First-principles data

the Sc-Mg-Ag-Ga compound Sc4MgAgGa2 (space group #166) was studied in DFT (r2SCAN), where its n(Sc 3d) per atom summed over filled states equals 1.9, its band center ε_3d − EF of occupied Sc states equals -1.68 eV, its n(Ag 4d) per atom summed over filled states equals 9.7, its band center ε_4d − EF of occupied Ag states equals -5.55 eV, its n(Ga 4s) per atom summed over filled states equals 1.3 and its band center ε_4s − EF of occupied Ga states equals -6.64 eV.

C7H2ClF3O2 (space group #14) was studied in r2SCAN+rVV10, where its n(C 2p) per atom summed over filled states equals 2.4, its occupied C 2p band centre relative to the VBM equals -5.55 eV, its n(H 1s) per atom summed over filled states equals 0.5, its occupied H 1s band centre relative to the VBM equals -6.77 eV, its n(O 2p) per atom summed over filled states equals 4.6 and its occupied O 2p band centre relative to the VBM equals -4.00 eV.

Within DFT (r2SCAN), the Sc-V-Fe compound Sc3VFe8 (space group #160) is found to have a n(Sc 3d) per atom summed over filled states of 2.0, a band center ε_3d − EF of occupied Sc states of -1.88 eV, a n(V 3d) per atom summed over filled states of 3.8, a band center ε_3d − EF of occupied V states of -2.07 eV, a n(Fe 3d) per atom summed over filled states of 6.8 and a band center ε_3d − EF of occupied Fe states of -2.49 eV.

BaLa3In4 (space group Pmma) was studied in DFT (r2SCAN), where its n(Ba 5p) per atom summed over filled states equals 5.9, its band center ε_5p − EF of occupied Ba states equals -13.86 eV, its n(La 5d) per atom summed over filled states equals 2.2, its band center ε_5d − EF of occupied La states equals -1.68 eV, its n(La 4f) per atom summed over filled states equals 0.1 and its band center ε_4f − EF of occupied La states equals -0.90 eV.

Within DFT (r2SCAN), Cu3RuS4 (space group I-42m) is found to have a n(Cu 3d) per atom summed over filled states of 9.6, a band center ε_3d − EF of occupied Cu states of -2.70 eV, a n(Ru 4d) per atom summed over filled states of 6.8, a band center ε_4d − EF of occupied Ru states of -3.28 eV, a n(S 3p) per atom summed over filled states of 4.7 and a band center ε_3p − EF of occupied S states of -4.42 eV.

the Sc-Co-Zn compound Sc4Co3Zn (space group #123) was studied in DFT (r2SCAN), where its n(Sc 3d) per atom summed over filled states equals 2.0, its band center ε_3d − EF of occupied Sc states equals -1.71 eV, its n(Co 3d) per atom summed over filled states equals 7.9, its band center ε_3d − EF of occupied Co states equals -1.89 eV, its n(Zn 3d) per atom summed over filled states equals 9.9 and its band center ε_3d − EF of occupied Zn states equals -7.30 eV.

Within DFT (r2SCAN), the Dy-Ni-Sn compound Dy6Ni2Sn (space group #71) is found to have a n(Dy 5d) per atom summed over filled states of 2.1, a band center ε_5d − EF of occupied Dy states of -1.68 eV, a n(Ni 3d) per atom summed over filled states of 8.8, a band center ε_3d − EF of occupied Ni states of -2.14 eV, a n(Sn 5s) per atom summed over filled states of 1.4 and a band center ε_5s − EF of occupied Sn states of -7.81 eV.

Within DFT (r2SCAN), the La-Sc-Rh-Ga compound La2ScRh4Ga3 (space group #115) is found to have a n(La 5d) per atom summed over filled states of 2.0, a band center ε_5d − EF of occupied La states of -2.57 eV, a n(La 4f) per atom summed over filled states of 0.2, a band center ε_4f − EF of occupied La states of -1.85 eV, a n(Sc 3d) per atom summed over filled states of 1.7 and a band center ε_3d − EF of occupied Sc states of -2.29 eV.

Within DFT (r2SCAN), the Ca-Y-Mg compound Ca2YMg6 (space group #191) is found to have a n(Y 4d) per atom summed over filled states of 2.6 and a band center ε_4d − EF of occupied Y states of -1.15 eV.

Ac2CdRuO6 (space group P21/c) was studied in DFT (r2SCAN), where its n(Ru 4d) per atom summed over filled states equals 5.8, its occupied Ru 4d band centre relative to the VBM equals -3.88 eV, its n(O 2p) per atom summed over filled states equals 4.8 and its occupied O 2p band centre relative to the VBM equals -3.90 eV.

Within DFT (r2SCAN), the Ni-Ir compound NiIr2 (space group #8) is found to have a n(Ni 3d) per atom summed over filled states of 8.7, a band center ε_3d − EF of occupied Ni states of -2.20 eV, a n(Ir 5d) per atom summed over filled states of 7.9 and a band center ε_5d − EF of occupied Ir states of -3.91 eV.

the Sr-Pd-Ga compound Sr3Pd7Ga2 (space group #166) was studied in DFT (r2SCAN), where its n(Pd 4d) per atom summed over filled states equals 9.4, its band center ε_4d − EF of occupied Pd states equals -2.98 eV, its n(Ga 4s) per atom summed over filled states equals 1.3, its band center ε_4s − EF of occupied Ga states equals -6.79 eV, its n(Ga 4p) per atom summed over filled states equals 2.2 and its band center ε_4p − EF of occupied Ga states equals -3.46 eV.

Within r2SCAN+U, sodium indium vanadium fluoride (NaIn2VF6) (space group #166) is found to have a n(F 2p) per atom summed over filled states of 5.6 and an occupied F 2p band centre relative to the VBM of -4.69 eV.

Within DFT (r2SCAN), the Sc-Zr-Al compound Sc2Zr3Al3 (space group #6) is found to have a n(Sc 3d) per atom summed over filled states of 1.8, a band center ε_3d − EF of occupied Sc states of -1.39 eV, a n(Zr 4d) per atom summed over filled states of 3.2, a band center ε_4d − EF of occupied Zr states of -1.46 eV, a n(Al 3p) per atom summed over filled states of 2.4 and a band center ε_3p − EF of occupied Al states of -2.09 eV.

Within r2SCAN+rVV10, the Rb-Ca-Pb-Bi compound Rb2CaPbBi2 (space group #72) is found to have a n(Rb 4p) per atom summed over filled states of 6.0, an occupied Rb 4p band centre relative to the VBM of -12.76 eV, a n(Pb 6s) per atom summed over filled states of 1.9, an occupied Pb 6s band centre relative to the VBM of -8.26 eV, a n(Pb 6p) per atom summed over filled states of 2.2 and a n(Bi 6s) per atom summed over filled states of 1.8.

Within DFT (r2SCAN), TiTaSi2Sb2 (space group #99) is found to have a n(Ti 3d) per atom summed over filled states of 3.1, a band center ε_3d − EF of occupied Ti states of -1.76 eV, a n(Ta 5d) per atom summed over filled states of 4.3, a band center ε_5d − EF of occupied Ta states of -2.70 eV, a n(Si 3p) per atom summed over filled states of 2.8 and a band center ε_3p − EF of occupied Si states of -3.91 eV.